Ta<sub>8</sub>CN<sub>7</sub> (space group Fm-3m), N 1s core level, reference: TiN, in space group 225; r²SCAN; binding energy from the Fermi level 398.33 eV; binding energy shift 1.16 eV; initial state part of the shift 1.24 eV; screening part of the shift -0.08 eV
Ba8Bi4H2O (space group I4/mmm); r²SCAN+rVV10 (remark: has imaginary modes); most imaginary phonon frequency -87 cm-1; highest phonon frequency 870 cm-1; highest longitudinal phonon frequency at gamma 870 cm-1
CeIrGe<sub>3</sub> (space group I4mm); r²SCAN; plasma frequency 2.79 eV; rms Fermi velocity 4.51 ×10⁵ m/s; resistivity times mean free path 29.8 ×10⁻¹⁶ Ω m²; lowest plasma frequency 2.56 eV; highest plasma frequency 3.20 eV; resistivity times mean free path along best axis 22.9 ×10⁻¹⁶ Ω m²
lakargiite (CaZrO<sub>3</sub>), electrons; r²SCAN+SOC; Seebeck coefficient at 300 K (doping 1e+18 per cm³) -495 μV/K; Seebeck coefficient at 300 K (doping 1e+19 per cm³) -301 μV/K; Seebeck coefficient at 300 K (doping 1e+20 per cm³) -144 μV/K; Seebeck coefficient at 300 K (doping 1e+21 per cm³) -86 μV/K
Dy<sub>5</sub>V<sub>2</sub>O<sub>12</sub> (space group P-1); r²SCAN+U; distance to the next valence band of its spin 1.01 eV
Y2Rh3Si (space group R-3m); r²SCAN; field gradient Vzz (Y) 4.67 ×10²¹ V/m²; field gradient's asymmetry (Y) 0.00; field gradient Vzz (Rh) 10.1 ×10²¹ V/m²; field gradient's asymmetry (Rh) 0.78; field gradient Vzz (Si) -2.63 ×10²¹ V/m²; field gradient's asymmetry (Si) 0.00
AgCdInS<sub>3</sub> (space group Cm); ensemble Monte Carlo (on r²SCAN's valleys corrected by HSE06); fall of the electrons' velocity between the field of its maximum and twice that field 28 %; maximum drift velocity of electrons 2.02 10⁷ cm/s; field at which electrons reach 90% of their maximum velocity 32 kV/cm; electron mobility along the field by Monte Carlo 800 cm²/(V s); field at the electrons' peak velocity 43 kV/cm; mean energy of electrons at 100 kV/cm 0.981 eV
InGaAsP (space group R3m); r²SCAN+rVV10 and r²SCAN (remark: signs depend on the cell's orientation); piezoelectric strain coefficient (d15) 0.9 pC/N; piezoelectric strain coefficient (d22) 1.6 pC/N; piezoelectric strain coefficient (d31) 0.7 pC/N; piezoelectric strain coefficient (d33) -1.3 pC/N
La<sub>4</sub>Ce<sub>3</sub>TbN<sub>8</sub> (space group R-3m); HSE (remark: 4f levels left out); calculated band gap 0.00 eV
Ca<sub>3</sub>MgO<sub>4</sub> (space group Cmmm), (201) face; r²SCAN; surface energy 0.75 J/m²
BaPt<sub>2</sub>CuGa<sub>4</sub> (space group R-3m); r²SCAN; reflectance (450 nm) 37 %; reflectance (550 nm) 55 %; reflectance (633 nm) 61 %; reflectance (650 nm) 62 %
KTl4Np3O12 (space group I4/mmm); r²SCAN+U; energy above hull 40 meV/atom; density 8.68 g/cm³
Sr<sub>2</sub>TaN<sub>3</sub> (space group Cmc2<sub>1</sub>), S<sub>N</sub>, Wyckoff site 8b, x = 0.14, y = 0.2, z = 0.53, growth conditions minimizing the defect formation energy; r²SCAN with HSE06 band edges (remark: further charges may be stable); formation energy with Fermi level at valence band top (charge -1) 5.82 eV
BaBiS<sub>3</sub> (space group P-1); GGA-PBEsol; density of states within about 0.2 eV of the Fermi level 0.193 states/eV per atom
Zr<sub>7</sub>Rh<sub>3</sub> (space group P6<sub>3</sub>mc); r²SCAN; interband ε2 (3 eV) 15; interband ε2 (5 eV) 9.3
IrP<sub>3</sub>O<sub>9</sub> (space group P-1), V<sub>Ir</sub>, Wyckoff position 1a at (0, 0, 0), chemical potentials most favourable to the defect; r²SCAN with HSE06 band edges (remark: further charges may be stable); formation energy with Fermi level at valence band top (charge -2) 5.11 eV; formation energy with Fermi level at valence band top (charge -3) 7.75 eV
monoclinic NbAs<sub>2</sub>(20-1) on orthorhombic BiInO<sub>3</sub>(100); r²SCAN+rVV10; shortest distance across 1.80 Å; interface dipole 0.36 eV
Tl<sub>3</sub>NdDy<sub>2</sub>Te<sub>6</sub> (space group C2/m); r²SCAN+rVV10; energy of formation -1.24 eV per atom
Rb<sub>5</sub>BrI<sub>4</sub> (space group I4/mmm); r²SCAN; density 3.441 g/cm³; mean distance to the nearest neighbour 3.603 Å; lattice constant a 5.179 Å; lattice constant c 36.52 Å; mean distance from the Rb site to its 6 nearest neighbours 3.659 Å
Na2(H2SeO3)(SeO4)·H2O (space group Cmc21); r²SCAN; density 3.06 g/cm³
CuCdAlTe3 (space group Cm), interstitial H; r²SCAN+rVV10 with HSE06 band edges; zero phonon line (electron capture at charge +1) 0.81 eV; relaxation energy (electron capture at charge +1) 0.99 eV; mean phonon energy (electron capture at charge +1) 45 meV; classical barrier to nonradiative capture (electron capture at charge +1) 0.01 eV
PtAlCrO<sub>6</sub> (space group P4<sub>2</sub>nm), at a temperature of 600 K; r²SCAN; frequency below which heat is carried (50%) 86 cm-1; frequency below which heat is carried (90%) 173 cm-1
SnReTe<sub>4</sub> (space group P2/m); rev-vdW-DF2; density of states within about 0.2 eV of the Fermi level 0.505 states/eV per atom
C<sub>13</sub>H<sub>17</sub>FO<sub>2</sub> (space group C2); HSE; calculated band gap 5.26 eV
Cu<sub>9</sub>Al<sub>2</sub>Ge (space group P4/mmm); r²SCAN; volume 12.2 Å³ per atom
C<sub>8</sub>H<sub>9</sub>CuF<sub>8</sub>N<sub>4</sub>Sb (space group P4/nmm), 121Sb Mössbauer spectrum; r²SCAN+rVV10; isomer shift against InSb (Sb) 9.86 mm/s; quadrupole coupling (Sb) 0.93 mm/s; field gradient Vzz (Sb) -2.13 ×10²¹ V/m²; field gradient's asymmetry (Sb) 0.00
FeTiF<sub>6</sub> (space group P-1), at a temperature of 300 K; r²SCAN+U; median free path (heat carriers) 5.9 nm; median speed (heat carriers) 2.7 km/s; median lifetime (heat carriers) 2.3 ps
skutterudite IrP<sub>3</sub>, (310) face, top layer a half layer of Ir, then P; r²SCAN; work function 4.66 eV
tetragonal CoPt(001) on monoclinic AlGa<sub>3</sub>N<sub>4</sub>(010) [wurtzite (11-20)]; r²SCAN+rVV10 (remark: this method failed a lab check: work of separation); work of separation 2.52 J/m²
Nb<sub>3</sub>Ru<sub>2</sub>Mo<sub>4</sub> (space group P-3m1); GGA-PBEsol; Poisson's ratio (Hill average) 0.328; longitudinal speed of sound in a polycrystal 6.130 km/s; transverse speed of sound in a polycrystal 3.104 km/s; elastic Debye temperature 415.1 K
La<sub>3</sub>CoO<sub>6</sub> (space group Cmc2<sub>1</sub>), (110) face, top layer O, then La, O and Co, from the bulk band edges; HSE; surface ionization energy 5.20 eV
MgZnO<sub>2</sub> (space group P4/mmm), under uniaxial strain of -0.5% in the [110] direction; rigid-ion Morse (force field); energy relative to the unstrained cell 0.182 meV/atom; uniaxial stress, positive in tension -1.264 GPa